DFT (r2SCAN) predicts that chalcopyrite magnesium germanium arsenide has a density ρ of 4.16 g/cc, an energy relative to competing phases of 8 meV/atom and an E_coh of 3.19 eV/atom.

r2SCAN+rVV10 predicts that TaC(100) on top of Lu2Ti2O7(100) has a shortest interatomic distance across the interface of 2.03 Å and a potential step due to the interface dipole of -1.69 eV.

MS0 predicts that neutral antisite As on the In sublattice (As_In) (site 2 of 4) in ordered InAs0.875Sb0.125 (R3, No. 146) (supercell of 32 atoms) has a calculated largest energy gap near the Fermi level of 0.317 eV and a calculated E_LUMO − E_HOMO of 0.317 eV.

r2SCAN+rVV10 gives Rb5AuBr4 (I4/mmm) a number of electrons in occupied 4p states per Rb atom of 6.0, a Rb 4p-band center vs. VBM (occupied states) of -9.77 eV, a number of electrons in occupied 5d states per Au atom of 10, an Au 5d-band center vs. VBM (occupied states) of -1.11 eV, a number of electrons in occupied 4p states per Br atom of 5.8 and a Br 4p-band center vs. VBM (occupied states) of -1.45 eV.

DD-RSH-CAM gives Te on Zn's site in Zn3TeS2 (Cc) (site 4a at 0.04 0.4 0.03) a (-2/-1) double acceptor level above the valence band of 2.19 eV and a (-2/-1) double acceptor level below the conduction band of 0.89 eV.

r2SCAN+U gives C4Fe3NaO12 (R32, No. 155) an average Bader charge of Na of 0.90 e, an average Bader charge of Fe of 1.75 e, an average Bader charge of C of 2.40 e and an average Bader charge of O of -1.31 e.

DFT (r2SCAN) predicts that NiPdPtTa (I-4m2, No. 119) has an ε2 at 0.5 eV excluding the intraband (Drude) term of 1.4, an ε2 at 0.75 eV excluding the intraband (Drude) term of 15, an ε2 at 1 eV excluding the intraband (Drude) term of 21, an ε2 at 1.25 eV excluding the intraband (Drude) term of 27, an ε2 at 1.5 eV excluding the intraband (Drude) term of 23 and an ε2 at 2 eV excluding the intraband (Drude) term of 28.

MACE-MPA-0 (machine-learned potential) gives Co4NiRu (P-6m2, No. 187) a bulk modulus B of 209 GPa.

r2SCAN shifted to the HSE06 gap predicts that RbOsO4 (I41/a) has a refractive index at 589 nm (E ⊥ c) of 1.86 and a real part of the refractive index for E ∥ c at 589 nm of 1.94.

DFT (r2SCAN) gives crystalline Pt3W on amorphous HfO2 (remark: a learned potential made the glass; this method failed its lab check) an effective gate work function φm,eff of 4.770 eV.

DFT (r2SCAN) gives NiPd2Zn3 (P-3m1, No. 164) a mean atoms-in-molecules (AIM) basin volume for Ni of 12.7 Å^3, a mean atoms-in-molecules (AIM) basin volume for Pd of 16.5 Å^3 and a mean atoms-in-molecules (AIM) basin volume for Zn of 11.2 Å^3.

DFT (r2SCAN) gives BiIrP (P21/c, No. 14) (300 K) a lattice thermal conductivity along the a axis of 21 W m-1 K-1, a lattice thermal conductivity κl in the b direction of 23 W m-1 K-1 and a lattice thermal conductivity κl in the c direction of 22 W m-1 K-1.